First-principles data

NdOsO4 [Pna21] by r²SCAN shifted to the HSE06 gap (remark: 4f levels left out) → theoretical onset energy in excess of the band gap E<sub>g</sub> 0.09 eV, direct absorption edge (α = 10 μm⁻¹) 2.32 eV, direct optical absorption coefficient α at λ = 589 nm 0.00 per μm, limiting efficiency of a 0.5-micrometre-thick solar cell based on the direct absorption spectrum 18.1 %
Zr<sub>2</sub>TiSe<sub>6</sub> [P-3m1], Vac<sub>Se</sub><sup>0</sup> center (site 3 of 3), 36-atom supercell, elemental reference states by r²SCAN+D3(BJ)-ATM → defect formation energy 3.79 eV
CdSiP<sub>2</sub> [I-42d], temp. 600 K by r2SCAN meta-GGA → cubic-to-harmonic force ratio in percent at classical thermal displacements 24, percentage contribution of four-phonon processes to the scattering of heat-carrying phonons 20, percentage contribution of tunneling to thermal conductivity 3
Nb<sub>3</sub>S<sub>5</sub> [P1] by r²SCAN+rVV10 → bulk modulus 95 GPa
C22H34CoN2O20Zn [P-1] by r²SCAN+U+rVV10 → Pugh's ratio B/G 2.47, longitudinal sound velocity 4.97 km s⁻¹, speed of sound (transverse waves) 2.55 km s⁻¹, average acoustic velocity 2.86 km s⁻¹, Debye characteristic temperature 414 K, theoretical minimum κ<sub>L</sub> 1.3 W m⁻¹ K⁻¹
Fe<sub>2</sub>O(O<sub>2</sub>)<sub>2</sub> [Imm2] by r²SCAN+U → bulk modulus 113 GPa
KGeICl<sub>2</sub> [P2<sub>1</sub>/m] by r²SCAN+rVV10 → E_above_hull 15 meV atom⁻¹, E<sub>coh</sub> 3.12 eV/atom, ρ 3.30 g cm⁻³, formation energy with SOC -1.302 eV/atom
MgFe<sub>3</sub>Ni<sub>3</sub>P<sub>4</sub> [P-6m2] by r2SCAN meta-GGA → ΔE<sub>f</sub> -0.49 eV/atom
TiIrAgCu [F-43m], same cell size and shape as TiIrPdCu by vdW-DF2 → density of electronic states g(E) within roughly 0.2 eV on either side of the Fermi level 0.738 states/eV per atom, mean Fermi velocity ⟨v<sub>F</sub>⟩ 3.610 10⁵ m/s
Lu [P6<sub>3</sub>/mmc] by r2SCAN meta-GGA → density of electronic states g(E) within roughly 0.4 eV on either side of the Fermi level 1.462 states/eV per atom
orthorhombic GdMn<sub>2</sub>O<sub>5</sub> by r²SCAN+U → hole effective mass along the a axis 4.2 mₑ, hole mass parallel to the c-axis 4.5 mₑ
Ba<sub>5</sub>Nb<sub>3</sub>O<sub>13</sub> [P6<sub>3</sub>/m] by r2SCAN meta-GGA → bulk modulus 58 GPa
InAl<sub>3</sub>P<sub>4</sub> [P-4m2], under 2 GPa pressure by DFT (PBEsol) → wavenumber of the lowest-lying optical phonon at the Brillouin zone centre (negative if imaginary) 72.14 cm⁻¹, directionally averaged lattice thermal conductivity κ<sub>L</sub> at 300 K 27.51 W m⁻¹ K⁻¹, κ<sub>L</sub> perpendicular to c at 300 K 32.64 W m⁻¹ K⁻¹, lattice contribution to the c-axis thermal conductivity at 300 K 17.24 W m⁻¹ K⁻¹, mean κ<sub>lat</sub> of the monoisotopic crystal at T = 300 K 27.56 W m⁻¹ K⁻¹
Pb<sub>2</sub>CGe [P-4m2] by r2SCAN meta-GGA → wavenumber of the lowest-lying optical phonon at the Brillouin zone centre (negative if imaginary) 25.69 cm⁻¹
CaOBr<sub>2</sub> [Cm] by HSE06 hybrid DFT → theoretical smallest direct band-gap energy E<sub>g</sub>,dir 3.81 eV, theoretical band gap including spin-orbit coupling 3.44 eV
La<sub>2</sub>CuTe<sub>4</sub> [P2<sub>1</sub>/m] by r²SCAN+rVV10 → DOS at E<sub>F</sub> with SOC 0.12 per eV per atom
TaRu3Si2 [P4/mmm] by r2SCAN meta-GGA → plasma frequency 5.55 eV, root-mean-square Fermi velocity 5.28 ×10⁵ m/s, resistivity–mean free path product (ρλ) 9.81 ×10⁻¹⁶ Ω m², lowest plasma frequency ω<sub>p</sub> 2.88 eV, highest plasma frequency ω<sub>p</sub> in any direction 6.48 eV, ρ × λ (best axis) 7.12 ×10⁻¹⁶ Ω m²
Zr<sub>9</sub>C<sub>4</sub>O<sub>2</sub> [C2/m], (20-3) slab by r2SCAN meta-GGA → surface energy σ 1.61 J m⁻²
GdSF [P4/nmm] by HSE06+SOC → largest local magnetic moment (spin contribution) 6.816 μ_B, maximum absolute site-resolved orbital moment m<sub>orb</sub> 0.010 μ_B
La2PtGa [P4/mmm] by PET-OMat-S (machine-learned potential) → bulk modulus 62 GPa
Cu<sub>2</sub>HgGeTe<sub>2</sub>Se<sub>2</sub> [C2] by r²SCAN with spin–orbit coupling (remark: The undoped crystal's own electrons and holes change the coefficient by 10 μV/K or more up to 10¹⁹ per cm³ at 300 K, up to 10²⁰ at 600 K and up to 10²⁰ at 900 K, and the second set's often at heavier doping and lower temperature too. Those values, of which some even have their sign reversed, hang on the overlap, and on giving electrons and holes the same relaxation time. r2SCAN can close a real gap. HSE06 gives these bands a gap of 0.34 eV) → undoped Seebeck coefficient along the third-best conducting direction at 300 K -84 uV/K, undoped Seebeck coefficient along the third-best conducting direction at 600 K -72 uV/K, undoped Seebeck coefficient along the third-best conducting direction at 900 K -50 uV/K
fibrous red phosphorus (P), C<sub>P</sub> center, crystallographic site 2i, (x, y, z) = (0.04, 0.1, 0.35) by r²SCAN+rVV10 with HSE06 band edges → zero-phonon line energy E<sub>ZPL</sub> for capture of an electron by the defect with charge 0 1.30 eV, relaxation energy for electron capture in charge state 0 0.28 eV, avg. phonon energy (e⁻ capture at q = 0) 47 meV, lower-bound Huang-Rhys factor for capture of an electron by the defect with charge 0 5.8, classical nonradiative multiphonon (NMP) barrier for electron capture in charge state 0 0.96 eV, luminescence peak if a centre of charge 0 captures an electron radiatively 1.03 eV
Na<sub>2</sub>TlBr<sub>5</sub> [Cmcm] by HSE06 hybrid DFT → theoretical smallest direct band-gap energy E<sub>g</sub>,dir 1.63 eV, theoretical band gap including spin-orbit coupling 1.55 eV, theoretical direct band gap with SOC 1.62 eV
YCu<sub>6</sub>Al<sub>6</sub> [Immm] by r2SCAN meta-GGA → ρλ along the worst axis 17.9 ×10⁻¹⁶ Ω m²
La<sub>8</sub>AgSn<sub>2</sub> [C2/m] by r2SCAN meta-GGA → mean La Bader volume 31.1 Å^3, mean Ag Bader volume 35.6 Å^3, mean Sn Bader volume 41.4 Å^3
Co2Si [Fm-3m], +1% biaxial strain in the (001) plane by r²SCAN+rVV10 (remark: doubtful) → magnetic moment per atom 0.32 μB/atom
YScCTe [P-6m2] by r2SCAN meta-GGA → mean Y Bader volume 14.8 Å^3, mean Sc Bader volume 11.0 Å^3, mean C Bader volume 21.3 Å^3, mean Te Bader volume 34.4 Å^3
YAg<sub>2</sub>Al<sub>2</sub> [P4/nmm] by r2SCAN meta-GGA → spectral width of the indefinite-permittivity range 0.00 eV, mean imaginary dielectric constant ε₂ due to interband transitions at wavelengths of 800 to 2500 nm 28
Tl2(C2H2O4)(C2O4) [P21/c] by r²SCAN+rVV10 → n(Tl 6s) per atom summed over filled states 1.9, thallium 6s band centre (filled states only, valence band top at zero) -2.40 eV, n(Tl 6p) per atom summed over filled states 0.5, thallium 6p band centre (filled states only, valence band top at zero) -3.87 eV, n(H 1s) per atom summed over filled states 0.4, hydrogen 1s band centre (filled states only, valence band top at zero) -9.32 eV
InAlSe<sub>3</sub> [Cmc2<sub>1</sub>] by r²SCAN+rVV10 → volume 25.7 Å3/atom
Mg<sub>0.2</sub>Zn<sub>1.8</sub>PN<sub>3</sub> [Cmc2<sub>1</sub>], random-alloy phase by HSE06 hybrid DFT → theoretical band gap including spin-orbit coupling 4.27 eV, smallest vertical energy gap at the Brillouin-zone points calculated 5.13 eV, theoretical band-gap bowing 0.16 eV
1T-Gd<sub>2</sub>CCl<sub>2</sub> [P-3m1] by r²SCAN+D3(BJ) → wavenumber of the lowest-lying optical phonon at the Brillouin zone centre (negative if imaginary) 84.21 cm⁻¹